Simulation summary

Task: estimate the DFT (r2SCAN) result for Li5GaO4 in P-4m2.
Answer: volume of the conventional unit cell 191.0 Å³, number of formula units Z 2 and volume per atom 9.550 Å³

Task: estimate the r²SCAN+rVV10 result for monoclinic C₁₃H₁₉N₃O₂ in P2₁.
Answer: volume of the conventional unit cell (74 atoms) 617.2 Å³